Calculated properties

r²SCAN predicts that Sc3MoN4 (I-43m, No. 217) (temperature: 300) has a four-phonon scattering fraction for heat-carrying modes at 300 K from the Boltzmann transport equation with r2SCAN of 2.0 %.
r²SCAN+D4 gives Rb2KOCl(100) (Cmcm, No. 63) (slab thickness = 4.1 Å) an E_surf of 0.2 J/m².
r²SCAN+U predicts that PaNbVO6 (P-31c, No. 163) has an in-plane (ab) electron effective mass of 6.7 mₑ and an electron mass parallel to the c-axis of 4.0 mₑ.
r²SCAN+rVV10 with HSE06 band edges predicts that O_Sb in K3Au3Sb2 (R-3m, No. 166) has a number of unpaired electrons in the +1 charge state of 0.00, a number of unpaired electrons in the 0 charge state of 1 and a number of unpaired electrons in the -1 charge state of 0.00.
r²SCAN+rVV10 predicts that Si7C (P-43m, No. 215) has a theoretical band gap Eg of 0.0 eV.
r²SCAN gives Ti2NbSn (Cmcm, No. 63) a net magnetic moment μ of 0.0 Bohr magnetons per atom.
r²SCAN predicts that BaLa2Se4 (I-42d, No. 122) (remark: signs depend on the cell's orientation) has a second-harmonic generation coefficient d14 of 7.39 pm/V.
r²SCAN gives ThCr2Si2-type PrNi2As2(101) (As termination above Ni) a work function of 4.7 eV.